compound; space group; theory; result
Ni3InIO8; R-3m; r2SCAN+U; cell volume (hexagonal axes, 39 atoms) 549.9 Å³
Mo2FeCoPt4; P4/mmm; DFT-r2SCAN; cell volume (8 atoms) 115.3 Å³
HfZrTiN3; Imm2; PET-MAD-S 1.6 (machine-learned potential); "unit cell volume (Z = 2) 134.2 Å³; volume per atom 11.18 Å³"
Al3B5N8; P3m1; PBE+D3(BJ); "unit cell volume 161.2 Å³; number of formula units Z 1"